Compound, Symmetry, Theory, Radius of the exciton by the Wannier-Mott model [Å], Binding energy of the exciton by the Wannier-Mott model [eV]
Cd2P3I, No. 15, the Wannier-Mott model (on r²SCAN's masses and permittivity), 23.8, 0.033
Zn2NF, No. 92, the Wannier-Mott model (on r²SCAN's masses and permittivity), 10.5, 0.168
wurtzite-stannite CdCu2GeS4, -, the Wannier-Mott model (on r²SCAN's masses and permittivity), 36.3, 0.025
Ba4N2BrF, No. 166, the Wannier-Mott model (on r²SCAN's masses and permittivity), 4.8, 0.300
AuCuAg2I4, No. 82, the Wannier-Mott model (on r²SCAN's masses and permittivity), 27.0, 0.046
Bi2SrO6, No. 162, the Wannier-Mott model (on r²SCAN's masses and permittivity), 5.7, 0.300
chalcopyrite AlAgS2, No. 122, the Wannier-Mott model (on r²SCAN's masses and permittivity), 14.5, 0.093
InBaNaAs2, No. 36, the Wannier-Mott model (on r²SCAN's masses and permittivity), 62.1, 0.011
HgLi2SiSe4, No. 121, the Wannier-Mott model (on r²SCAN's masses and permittivity), 22.0, 0.054
AlInP2, No. 33, the Wannier-Mott model (on r²SCAN's masses and permittivity), 25.0, 0.035
AlCd2CuTe4, No. 121, the Wannier-Mott model (on r²SCAN's masses and permittivity), 46.1, 0.019